First-principles data

r²SCAN run on TiRh3 (#221) finished: Fermi-surface rms of the electron group velocity = 0.50 ×10⁶ m/s, electron–phonon coupling-weighted log-average phonon energy ħω_log = 21 meV, λ-weighted rms phonon frequency √⟨ω²⟩ = 22 meV, Eliashberg function moment 2∫ω α²F(ω) dω = 200 meV², phonon energy at which the cumulative electron-phonon coupling λ(ω) reaches half its total = 21 meV, maximum phonon energy = 34 meV
r²SCAN run on Zr3O (#155) finished: Fermi-surface rms of the electron group velocity = 0.24 ×10⁶ m/s, density of states at the Fermi level for both spins = 0.34 per eV per atom, total e–ph coupling constant = 0.24, electron-phonon coupling parameter for transport = 0.25, phonon energy at which the cumulative transport electron-phonon coupling reaches half its total = 18 meV, phonon energy at 50% accumulation of the 77 K electrical resistivity = 15 meV
PBEsol run on Pd7P3 (#148) finished: Fermi-surface rms of the electron group velocity = 0.37 ×10⁶ m/s, electron–phonon coupling-weighted log-average phonon energy ħω_log = 9.8 meV, λ-weighted rms phonon frequency √⟨ω²⟩ = 16 meV, Eliashberg function moment 2∫ω α²F(ω) dω = 130 meV², phonon energy at which the cumulative electron-phonon coupling λ(ω) reaches half its total = 9.1 meV, maximum phonon energy = 52 meV
r²SCAN run on Mg5In2 (#72) finished: Fermi-surface rms of the electron group velocity = 0.85 ×10⁶ m/s, electron–phonon coupling-weighted log-average phonon energy ħω_log = 12 meV, λ-weighted rms phonon frequency √⟨ω²⟩ = 17 meV, Eliashberg function moment 2∫ω α²F(ω) dω = 110 meV², phonon energy at which the cumulative electron-phonon coupling λ(ω) reaches half its total = 12 meV, maximum phonon energy = 34 meV
r²SCAN run on L12 ZrRh3 finished: Fermi-surface rms of the electron group velocity = 0.51 ×10⁶ m/s, electron–phonon coupling-weighted log-average phonon energy ħω_log = 19 meV, λ-weighted rms phonon frequency √⟨ω²⟩ = 20 meV, Eliashberg function moment 2∫ω α²F(ω) dω = 160 meV², phonon energy at which the cumulative electron-phonon coupling λ(ω) reaches half its total = 19 meV, maximum phonon energy = 29 meV